Mo4N3 [I4/mmm] | r²SCAN | net moment 0.00 μB/formula unit
double perovskite BiErBa₂O₆ | LDA+U (remark: another spin order may be lower) | magnetic moment 3.01 μB per formula unit
orthorhombic AlHgPSe [Pca2₁, orthorhombic] | r2SCAN+rVV10 | net magnetic moment 0.00 μB/formula unit
tetragonal thallium nickel palladium fluoride Tl₂NiPdF₆ [P4/mmm, tetragonal] | r2SCAN+U | total spin moment per formula unit 0.00 μB
triclinic Ba₃P₂Se₄O₄ [P1̄, triclinic] | r²SCAN | total spin moment per formula unit 0.00 μB
orthorhombic gallium chromium fluoride GaCrF₅ [Immm, orthorhombic] | r2SCAN+U | total spin moment 0.00 μB per formula unit
CaMg4Ag2Ge2 [P4/mmm] | r²SCAN | magnetic moment 0.00 μB per formula unit
tetragonal magnesium cobalt chromium oxide MgCoCrO₄ [P4₁22, tetragonal] | r²SCAN | net magnetisation per formula unit 1.00 μB
BiIrS3 [Pnma] | r2SCAN+D4 | net magnetic moment 0.00 μB per formula unit
orthorhombic intermetallic NaNiSn [Pnma, orthorhombic] | r²SCAN | total spin moment 0.00 μB per formula unit
cubic Hf₂Ra₂Si₃O₁₂ [P2₁3, cubic] | r²SCAN | total magnetic moment 0.00 μB/formula unit
tetragonal intermetallic MnFePtNi [P4mm, tetragonal] | GGA-PBEsol (remark: another spin order may be lower) | magnetic moment 7.29 μB per formula unit